KO5PZr (C2/c)
functional: DFT (PBEsol)
remark: doubtful
hole mass (harmonic mean over directions): 0.813 m_e

La3HfSb5 (P63/mcm), La 3d core level, reference: fcc lanthanum, in space group 225
functional: r2SCAN meta-GGA
initial state part of the shift: -0.03 eV

Nd2O3 (P-3m1), carriers: electrons
functional: PBEsol, with HSE06's band energies
acoustic phonons' share of the electrons' resistance, to the nearest 5%: 0.00 %
electrons' density-of-states mass on HSE06's bands: 1.22 mₑ

LaNbSe4 (P2/c)
functional: SevenNet-0+D3(BJ) (machine-learned potential)
energy of formation: -1.19 eV per atom